Computed values

| Compound | Symmetry | Functional | Result |
|---|---|---|---|
| tetragonal AgAuF₄ | No. 140 | r²SCAN | centroid of the Ag-projected phonon DOS 88 1/cm; centroid of the Au-projected phonon DOS 142 1/cm; centroid of the F-projected phonon DOS 288 1/cm |
| tetragonal Ba₂ZnGe₂OS₆ | No. 113 | r²SCAN | centroid of the Ba-projected phonon DOS 87 1/cm; centroid of the Zn-projected phonon DOS 144 1/cm; centroid of the Ge-projected phonon DOS 228 1/cm; centroid of the O-projected phonon DOS 404 1/cm; centroid of the S-projected phonon DOS 238 1/cm |
| orthorhombic TlBr | No. 63 | r²SCAN+rVV10 | centroid of the Tl-projected phonon DOS 43 1/cm; centroid of the Br-projected phonon DOS 75 1/cm |
| AgMg2F5 | Cmcm | r²SCAN | centroid of the Ag-projected phonon DOS 87 1/cm; centroid of the Mg-projected phonon DOS 341 1/cm; centroid of the F-projected phonon DOS 290 1/cm |
| monoclinic Mg₂ZnS₃ | No. 9 | r²SCAN | centroid of the Mg-projected phonon DOS 264 1/cm; centroid of the Zn-projected phonon DOS 144 1/cm; centroid of the S-projected phonon DOS 250 1/cm |
| alpha′-AlH₃ | - | r²SCAN | centroid of the Al-projected phonon DOS 306 1/cm; centroid of the H-projected phonon DOS 1136 1/cm |
| SrCa5Te6 | C2/m | r²SCAN+rVV10 | centroid of the Sr-projected phonon DOS 115 1/cm; centroid of the Ca-projected phonon DOS 157 1/cm; centroid of the Te-projected phonon DOS 93 1/cm |
| orthorhombic Y₂PdO₄ | No. 61 | r²SCAN | centroid of the Y-projected phonon DOS 193 1/cm; centroid of the Pd-projected phonon DOS 182 1/cm; centroid of the O-projected phonon DOS 423 1/cm |
| orthorhombic BaMg₂O₃ | No. 71 | r²SCAN | centroid of the Ba-projected phonon DOS 104 1/cm; centroid of the Mg-projected phonon DOS 349 1/cm; centroid of the O-projected phonon DOS 381 1/cm |
| monoclinic Sr₂GeAsN | No. 11 | r²SCAN | centroid of the Sr-projected phonon DOS 118 1/cm; centroid of the Ge-projected phonon DOS 185 1/cm; centroid of the As-projected phonon DOS 124 1/cm; centroid of the N-projected phonon DOS 393 1/cm |
| double perovskite Ca₂ScSbO₆ | - | r²SCAN | centroid of the Ca-projected phonon DOS 211 1/cm; centroid of the Sc-projected phonon DOS 296 1/cm; centroid of the Sb-projected phonon DOS 249 1/cm; centroid of the O-projected phonon DOS 424 1/cm |
| tetragonal YRh₂PtB | No. 123 | r²SCAN | centroid of the Y-projected phonon DOS 152 1/cm; centroid of the Rh-projected phonon DOS 143 1/cm; centroid of the Pt-projected phonon DOS 103 1/cm; centroid of the B-projected phonon DOS 542 1/cm |
| rhombohedral CoAuO₂ | No. 166 | r²SCAN+U | centroid of the Co-projected phonon DOS 347 1/cm; centroid of the Au-projected phonon DOS 118 1/cm; centroid of the O-projected phonon DOS 538 1/cm |
| monoclinic RbCr₅Se₈ | No. 12 | r²SCAN | centroid of the Rb-projected phonon DOS 58 1/cm; centroid of the Cr-projected phonon DOS 217 1/cm; centroid of the Se-projected phonon DOS 152 1/cm |
| MnSbSe2Br | Pnma | r²SCAN+rVV10 | centroid of the Mn-projected phonon DOS 134 1/cm; centroid of the Sb-projected phonon DOS 104 1/cm; centroid of the Se-projected phonon DOS 137 1/cm; centroid of the Br-projected phonon DOS 100 1/cm |
| orthorhombic CaIr₂O₆ | No. 62 | r²SCAN | centroid of the phonon DOS 360 1/cm; first-moment Debye temperature 691 K; largest phonon DOS gap 0 1/cm; vibrational zero-point energy 67.0 meV per atom; specific heat at constant volume at 298 K 0.329 J g⁻¹ K⁻¹ |